r2SCAN+rVV10 with HSE06 band edges predicts that Fm-3m Ag(111) on I41/a SrWO4(101), fit 3 (remark: this method failed a lab check: a barrier's change between two metals on one substrate) has an n-type barrier height of 2.49 eV and a p-type barrier height of 3.46 eV.
r2SCAN+rVV10 with HSE06 band edges predicts that a tetragonal RuO₂(100)/tetragonal ZnGeP₂(110) stack (remark: this method failed a lab check: a barrier's change between two metals on one substrate) has an n-type barrier height of 0.95 eV and a p-type barrier height of 0.91 eV.
r2SCAN+rVV10 with HSE06 band edges predicts that Fm-3m Al(100) on I41/a BaMoO4(001) (remark: this method failed a lab check: a barrier's change between two metals on one substrate) has an n-type barrier height of 0.661 eV and a p-type barrier height of 4.86 eV.
r2SCAN+rVV10 with HSE06 band edges predicts that 1L-SnO on a Co(0001) electrode (remark: this method failed a lab check: a barrier's change between two contacts, against spectra) has an n-type barrier height of 1.562 eV and a p-type barrier height of 2.426 eV.
r2SCAN+rVV10 with HSE06 band edges predicts that a cubic Li(110)/tetragonal InGaP₂(100) [zincblende (110)] stack (remark: this method failed a lab check: a barrier's change between two metals on one substrate) has an n-type barrier height of 0.42 eV and a p-type barrier height of 1.36 eV.
r2SCAN with HSE06 band edges predicts that the Y₃Si₅/SiGe(110) metal-semiconductor junction has an n-type barrier height of 0.854 eV and a p-type barrier height of 0.181 eV.
r2SCAN+rVV10 with HSE06 band edges gives 1L-ZrSe₂ on an Y(0001) electrode (remark: the sheet didn't stay whole; this method failed a lab check: a barrier's change between two contacts, against spectra) an n-type barrier height of 0.252 eV and a p-type barrier height of 0.791 eV.
r2SCAN with HSE06 band edges predicts that the Re/GaSb(100) metal-semiconductor junction (remark: this method failed a lab check: a barrier's change between two contacts on one III–V crystal; this method failed a lab check: a barrier's change between two nitrides or other such compounds on Si or Ge) has an n-type barrier height of 0.457 eV and a p-type barrier height of 0.0806 eV.